Crystal	Method	Remark	Harmonic heat capacity (100 K) [J/(g K)]	Harmonic heat capacity (150 K) [J/(g K)]	Harmonic heat capacity (200 K) [J/(g K)]	Harmonic heat capacity (250 K) [J/(g K)]	Harmonic heat capacity (300 K) [J/(g K)]	Harmonic heat capacity (400 K) [J/(g K)]
amorphous Fe48Co40P12	r²SCAN	a learned potential made the glass	0.242	0.331	0.377	0.404	0.419	0.436
Ge–Sb–Se glass (31 at.% Ge, 7 at.% Sb and 62 at.% Se)	r²SCAN+rVV10	a learned potential made the glass	0.214	0.257	0.277	0.289	0.295	0.302